Simulation summary

| Compound | Space group | Functional | Unit cell volume (Z = 2) [Å³] |
|---|---|---|---|
| Fe5 Ga2 Ni1 | I4/mmm | r2SCAN+rVV10 | 189.5 |